First-principles data

Crystal; Symmetry; experiment; Method; Remark; Formation energy [eV/atom]
C₂₄H₂₀ClNO₂Se₂; P-1; -; vdW-DF-cx; doubtful: it includes the strain energy of another functional's geometry; 0.04
TiTaIr2; Pm; -; DFT-PBEsol; -; -0.69
InBiO2; C2/m; -; DFT-HSE06; -; -1.17
Cs₃Bi₂F₉; P321; -; DFT-r2SCAN; -; -2.76
Zr₂PdMn₃Al₂; P3m1; -; DFT-HSE06; -; -0.28
Ac6TeO12; R-3; -; DFT-r2SCAN; -; -3.20
Sr₂Ag₂O₃; P-1; -; DFT-r2SCAN; -; -1.62
Au₆ZnGe₂; C2/m; -; DFT-r2SCAN; -; 0.04
AgSbSe₂; Cm; AgSbSe2 (Fm-3m): formation enthalpy = -91 kJ/mol (298 K, EMF); r2SCAN+rVV10; -; -0.20
ordered CdGe₀.₅Si₀.₅As₂; I-4; -; r2SCAN+SOC; -; -0.18
Ga₂SiTe; I-42d; -; PET-OMAD-S+D3(BJ) (machine-learned potential); -; -0.08
TlSnGaF₆; P3; -; r2SCAN+rVV10; -; -2.55